## tetragonal CdKO4P in I-4
HSE06 results
calculated band gap: 5.03 eV

## Fe(SeO3)F in P21/c
r2SCAN+U results
bulk over shear modulus: 1.94
longitudinal sound speed: 5.25 km/s
transverse sound speed: 2.90 km/s
mean sound speed: 3.23 km/s
Debye temperature: 410 K
minimum lattice thermal conductivity: 1.1 W/(m K)

## fluorite CaF2, vacancy-F pair (V(Ca)–F(i))
r²SCAN results
remark: the host may rearrange around v_Ca–F_i(+2); the host may rearrange around v_Ca(+1); a lower state of v_Ca(+1) may be missing; the host may rearrange around F_i(+1)
binding energy (positive if they attract) (v_Ca(+1) + F_i(+1) → v_Ca–F_i(+2)): 0.68 eV

## tetragonal CaMgO4Zn2 in I-42m
r²SCAN results
volume: 12.9 Å³ per atom

## zincite (OZn), Cl-Ga pair (Cl(O)–Ga(Zn))
HSE06 results
binding energy (positive if they attract) (Cl_O(+1) + Ga_Zn(+1) → Cl_O–Ga_Zn(+2)): -0.89 eV

## monoclinic O10Si3SrY2 in P21/m, neutral Si vacancy (V(Si)), 4f position, fractional coordinates 0.3, 0.56, 0.7, Si-rich chemical potential
r²SCAN results
change of net moment: 0.0 μB

## orthorhombic InS4Sb in Imma
r2SCAN shifted to the HSE06 gap results
calculated onset above band gap: 0.95 eV
onset of direct absorption at 10 per μm: 3.45 eV
direct absorption at 589 nm: 3.2 per μm
efficiency of an ideal solar cell 0.5 μm thick by direct absorption: 12.7 %

## tetragonal RhZnZr in P4/nmm
MACE-MPA-0 (machine-learned potential) results
highest zone-centre vibration of the computed cell: 197.2 cm⁻¹

## Fe3CoBe16Si4 in P-43m
r²SCAN results
magnetic moment: 0.04 μB per atom

## BaSi on a Si(001) substrate, with interfacial W
r2SCAN with HSE06 band edges results
remark: this method failed its lab check
electron barrier: 0.36 eV
hole barrier: 0.76 eV

## HfGa3 on a GaN(000-1) substrate
r2SCAN with HSE06 band edges results
remark: this method failed its lab check
electron barrier: 0.66 eV
hole barrier: 2.49 eV

## monoclinic GaInO4Zn in P2/m, Al-N pair (Al(Zn)–N(O)), ordered alloy
r²SCAN results
remark: Al_Zn–N_O(+5) has rearranged away from the named sites; Al_Zn–N_O(+5) may not be converged; the host may rearrange around Al_Zn–N_O(+5)
transition level above valence band (+5/+1): -0.50 eV